Calculated properties

Crystal	Theory	Remark	Result
TiSi2(010) [Fddd] grown on ScAl3(100) [Pm-3m]	r2SCAN+rVV10	-	separation work 2.52 J m⁻²; shortest film–substrate distance 2.41 angstrom; ΔΦ (TiSi2 relative to ScAl3) 0.77 eV
YGa2(11-20) [P6/mmm] grown on Ag(110) [Fm-3m]	r2SCAN+rVV10	-	separation work 2.00 J m⁻²; shortest film–substrate distance 2.53 angstrom; ΔΦ (YGa2 relative to Ag) 0.200 eV
Cu2CdGeTe4(001) [I-42m] grown on KLaO2(0001) [R-3m]	r2SCAN+rVV10	-	separation work 0.28 J m⁻²; shortest film–substrate distance 3.46 angstrom; interfacial dipole energy 2.54 eV
CrO2(100) [P42/mnm] grown on NbRu(101) [P4/mmm]	r2SCAN+rVV10	-	separation work 4.76 J m⁻²; shortest film–substrate distance 2.09 angstrom; ΔΦ (CrO2 relative to NbRu) 1.94 eV
CuCl(110) [F-43m] grown on ZnO(11-20) [P63mc]	r2SCAN+rVV10	-	separation work 0.574 J m⁻²; shortest film–substrate distance 1.89 angstrom; interfacial dipole energy 0.238 eV
Pt(111)/B-terminated MgB2(0001) interface	r2SCAN+rVV10	this method failed its lab check	ideal work of separation (W_sep) 4.39 J m⁻²; adhesion work (no more than twice the surface energy of the metal) 4.20 J m⁻²; contact angle θ 0 degrees
VIr3(100) [Pm-3m] grown on RuS2(100) [Pa-3]	r2SCAN+rVV10	this method failed a lab check: work of separation	separation work 3.58 J m⁻²
Os(0001)/InTaO4(010) interface	r2SCAN+rVV10	this method failed a lab check: a work of adhesion's change between two substrates	ideal work of separation (W_sep) 1.84 J m⁻²; adhesion work (no more than twice the surface energy of the metal) 1.84 J m⁻²; contact angle θ 120 degrees
WC(10-11) [P-6m2] grown on SrAgP(0001) [P63/mmc]	r2SCAN+rVV10	this method failed a lab check: work of separation	separation work 2.35 J m⁻²
CuBS2(101) [I-42d] grown on NiWO4(120) [P2/c]	r2SCAN+rVV10	-	separation work 0.78 J m⁻²; shortest film–substrate distance 1.42 angstrom; interfacial dipole energy 0.08 eV
Fe(110)/MoO2(010) interface	r2SCAN+rVV10	-	ideal work of separation (W_sep) 2.70 J m⁻²; adhesion work (no more than twice the surface energy of the metal) 2.70 J m⁻²; contact angle θ 93 degrees; interlayer distance at the interface 1.41 angstrom
Pnma Ca2Sn(100) on Fm-3m BaTe(100)	r2SCAN+rVV10	-	separation work 0.875 J m⁻²; shortest film–substrate distance 2.98 angstrom; interfacial dipole energy -0.451 eV
Ga(010) on HfO2(110) (polar orthorhombic hafnia structure)	r2SCAN+rVV10	this method failed a lab check: a work of adhesion's change between two substrates	ideal work of separation (W_sep) 1.09 J m⁻²; adhesion work (no more than twice the surface energy of the metal) 1.09 J m⁻²
AlInP2(112) [P-4m2] [zincblende (110)] grown on AlGaN2(100) [Pmc21] [wurtzite (11-20)]	r2SCAN+rVV10	-	separation work 1.50 J m⁻²; shortest film–substrate distance 1.81 angstrom; interfacial dipole energy 0.45 eV
MoTe2(0001) [P63/mmc] grown on K2S3(110) [Cmc21]	r2SCAN+rVV10	-	separation work 0.259 J m⁻²; shortest film–substrate distance 3.35 angstrom; interfacial dipole energy 0.552 eV
BaI2(100) [Pnma] grown on Y3TaO7(010) [C2221]	r2SCAN+rVV10	-	separation work 0.73 J m⁻²; shortest film–substrate distance 2.39 angstrom; interfacial dipole energy 0.52 eV
LiI(100) [Fm-3m] grown on CsF(100) [Fm-3m], fit 2	r2SCAN+rVV10	-	separation work 0.302 J m⁻²; shortest film–substrate distance 1.73 angstrom; interfacial dipole energy 1.11 eV
Pnma LaInO3(100) on F-43m GaAs(110)	r2SCAN+rVV10	-	separation work 1.30 J m⁻²; shortest film–substrate distance 1.95 angstrom; interfacial dipole energy -1.07 eV
Cu6Sn5(001) [C2/c] grown on Pd7Se4(010) [P21212]	r2SCAN+rVV10	-	separation work 2.09 J m⁻²; shortest film–substrate distance 2.45 angstrom; ΔΦ (Cu6Sn5 relative to Pd7Se4) -0.71 eV
Nb5Se4(100) [I4/m] grown on NbGe2(10-10) [P6222]	r2SCAN+rVV10	-	separation work 1.10 J m⁻²; shortest film–substrate distance 2.64 angstrom; ΔΦ (Nb5Se4 relative to NbGe2) 0.23 eV
SnO2(110) [P42/mnm] grown on ZnO(10-10) [P63mc]	r2SCAN+rVV10	-	separation work 1.20 J m⁻²; shortest film–substrate distance 1.91 angstrom; interfacial dipole energy 0.64 eV
GeSb2Te4(0001) [R-3m] grown on MgO(100) [Fm-3m]	r2SCAN+rVV10	-	separation work 0.324 J m⁻²; shortest film–substrate distance 3.41 angstrom; interfacial dipole energy 0.127 eV
Fm-3m Pb(111) on P63/mmc Ti2GaC(0001)	r2SCAN+rVV10	-	separation work 2.68 J m⁻²; shortest film–substrate distance 2.83 angstrom; ΔΦ (Pb relative to Ti2GaC) -1.22 eV
P63/mmc ZrNi3(0001) on P-3m1 HfTe2(0001)	r2SCAN+rVV10	-	separation work 1.35 J m⁻²; shortest film–substrate distance 2.54 angstrom; ΔΦ (ZrNi3 relative to HfTe2) -0.15 eV